Task: estimate the DFT (r2SCAN) result for Zr2CoP [No. 38].
Answer: logarithmic volume derivative of the magnetic moment 2.52 and bulk modulus B 147 GPa

Task: estimate the r²SCAN+rVV10 result for C4H7CdN3O6S [No. 2].
Answer: 24 component of the elastic stiffness tensor in Voigt notation 1.1 GPa, 25 component of the elastic stiffness tensor in Voigt notation -2.3 GPa, 26 component of the elastic stiffness tensor in Voigt notation -0.9 GPa, 34 component of the elastic stiffness tensor in Voigt notation 2.4 GPa, 35 component of the elastic stiffness tensor in Voigt notation -7.7 GPa and 36 component of the elastic stiffness tensor in Voigt notation 3.8 GPa

Task: estimate the DFT (r2SCAN) result for Pd20Sb7 [No. 148].
Answer: ε_2^inter(3 eV) 10 and ε_2^inter(5 eV) 6.2

Task: estimate the r²SCAN+rVV10 result for NaPb2GaI6 [R3].
Answer: atomic volume 40.7 Å³ per atom

Task: estimate the DFT (PBEsol) result for TaRuNiAl [No. 216].
Answer: avg. Fermi velocity v_F 3.208 10⁵ m/s, polycrystalline shear modulus in the Voigt-Reuss-Hill approximation 45.12 GPa, VRH-averaged elastic modulus E 127.0 GPa, C11 241.5 GPa, C12 220.1 GPa and C44 104.6 GPa

Task: estimate the DFT (r2SCAN) result for VMo2Al [No. 40].
Answer: 44 component of the elastic stiffness tensor in Voigt notation 143 GPa, 55 component of the elastic stiffness tensor in Voigt notation 95.7 GPa and 66 component of the elastic stiffness tensor in Voigt notation 98.4 GPa

Q: What does DFT (r2SCAN) give for EuPtAl2Ge [No. 107]?
A: The worst-axis resistivity scaling figure of merit ρ_0 × λ is 19.2 ×10⁻¹⁶ Ω m².

Task: estimate the hybrid DFT (HSE06) result for Ta4Au [I4/m] (remark: without LO-TO splitting).
Answer: highest optical phonon frequency at Γ 185 cm-1